r²SCAN+rVV10 gives dizirconium silicide (I4/mcm, no. 140) a unit-cell volume of 231.2 Å³ and a number of formula units Z of 4.
DFT (PBEsol) predicts that WAlN2 (P3m1, no. 156) has a unit cell volume of 44.14 Å³ and a number of atoms in the cell of 4.
DFT (PBEsol) predicts that Be2ZnCdO4 (Pm, no. 6) has a unit cell volume (8 atoms) of 78.11 Å³ and a volume per atom of 9.764 Å³.
r2SCAN meta-GGA predicts that CaMg2BiN (P4/mmm, no. 123) has a volume of the unit cell (5 atoms) of 95.70 Å³.
EAM (force field) gives NiCu (C2/m, no. 12) a conventional cell volume (Z = 6) of 136.1 Å³.
HSEsol gives AgCuB2S4 (P2221, no. 17) a volume of the unit cell (16 atoms) of 236.6 Å³.
r²SCAN+rVV10 gives LaMn2SnBi5 (P21/m, no. 11) a unit cell volume (36 atoms) of 1041 Å³.
DFT (PBE) gives Mn4Ir3RhSi4 (Pm, no. 6) a volume of the conventional unit cell of 167.8 Å³ and a number of formula units Z of 1.
r2SCAN meta-GGA predicts that ZrTiO4 (I41md) has a unit cell volume of 278.8 Å³ and a number of atoms in the cell of 24.
TM predicts that Nb4N2SnS (P-6m2, no. 187) has a volume of the unit cell of 115.6 Å³ and a number of formula units Z of 1.
HSE06 hybrid DFT predicts that Hf3Zn (P4/mmm, no. 123) has a volume of the conventional unit cell (Z = 1) of 82.49 Å³ and a volume per atom of 20.62 Å³.
GFN1-xTB (tight binding) predicts that Co2NiSi6 (Immm, no. 71) has a unit cell volume of 251.2 Å³, a number of formula units Z of 2 and a volume per atom of 13.96 Å³.